Compound; Space group; Functional; Result
Al; -; PBEsol; "volume of the unit cell 64.58 Å³; number of atoms in the cell 4"
baddeleyite (ZrO2); -; PBEsol; "volume of the unit cell 139.5 Å³; number of formula units Z 4"
orthorhombic ordered MgS0.5Te0.5; Pmc21, orthorhombic; r2SCAN; volume of the unit cell (8 atoms) 221.1 Å³
orthorhombic barium lead zirconium oxide BaPbZr2O6; Pmm2, orthorhombic; r2SCAN; volume of the unit cell (10 atoms) 148.0 Å³
cubic Sr3ThFe4Sn12 intermetallic; Pm-3n, cubic; r2SCAN; "volume of the unit cell (Z = 2) 956.4 Å³; volume per atom 23.91 Å³"
Si5Ge6C; P3m1; MS-PBEl; "volume of the unit cell 240.2 Å³; number of formula units Z 1"
KBa2O6I; R-3; HSE06; volume of the unit cell (hexagonal axes, 30 atoms) 490.1 Å³
orthorhombic cobalt germanide Co5Ge; Cmmm, orthorhombic; r2SCAN; "volume of the unit cell 136.0 Å³; number of atoms in the cell 12"